Computed values

1. Rb2Pt(IO3)6 (R-3): r²SCAN specific heat capacity at constant volume cV (T = 298 K) 0.371 J g⁻¹ K⁻¹
2. Li2Sn(BO3)2 (#147): r2SCAN+rVV10 closest B–O contact distance 1.37 Å, closest Li–O contact distance 1.90 Å, closest Sn–O contact distance 2.06 Å
3. PbB2SnO6 (R-3): r2SCAN+rVV10 atomic volume 12 Å³ per atom
4. GaSn4 (C2/m): r²SCAN resistivity–mean free path product along the worst axis 13.1 ×10⁻¹⁶ Ω m²
5. Mg3Pd12Te (#123): r²SCAN L* 82, color coordinate a* 0.00, b* coordinate in CIELAB colour space 0.00, metric chroma C*ab 0.00
6. ScHfAu6 (#25): r²SCAN electric field gradient Vzz at Sc 0.52 ×10²¹ V/m², Sc-site field-gradient asymmetry parameter 0.84, Sc quadrupolar coupling constant CQ (absolute value) 2.79 MHz, highest Sc NQR frequency 0.552 MHz
7. CrIrTe (Cmcm), at 6 GPa: optB88-vdW mean density of states in a window of roughly ±0.2 eV centred on EF 0.412 states/eV per atom
8. Mg3Si2O5(OH)4 (P63cm): r2SCAN+rVV10 closest H–O contact distance 0.96 Å, closest Si–O contact distance 1.59 Å, closest Mg–O contact distance 2.01 Å
9. amorphous Sn61Zn24Ga15 oxide: r²SCAN (remark: a learned potential made the glass) static dielectric constant 14.416
10. YRuF6 (#148): r2SCAN shifted to the HSE06 gap static index of refraction (electronic only) 1.54, electronic contribution to the dielectric constant 2.37, index of refraction n for 589 nm light 1.56, long-wavelength Δn 0.008, birefringence at 589 nm 0.013, Abbe coefficient 25
11. ZrV2N (#129), (001) surface: r²SCAN (remark: on (001), N next to Zr, H to N and Zr) r2SCAN activation energy for NH3 dissociation from the gas phase 0.20 eV, kinetic barrier to dissociation of surface-bound NH3 with the r2SCAN meta-GGA 0.89 eV, DFT-r2SCAN transition-state energy for bond cleavage in NH3 0.205 eV
12. BaPr2ZnO5 (#140), calculated at 300 K: r²SCAN cubic anharmonic force as a percentage of the harmonic force at classical thermal displacements 16, percent of heat-carrying phonon scattering due to four-phonon processes 10, coherences' conductivity κC as a percentage of total lattice thermal conductivity 16